Simulation summary

HSE12s gives a Ni₃CuAl₂(1 0 0) slab in Cmmm (3.5 Å film) (remark: doubtful: it includes the strain energy of another functional's geometry) a surface energy of 2.0 J/m².
WC gives an ordered AlP₀.₅As₀.₅(1 1 0) slab in I4̄2d (9.8 Å film) (remark: doubtful: it includes the strain energy of another functional's geometry) a surface energy of 0.9 J/m².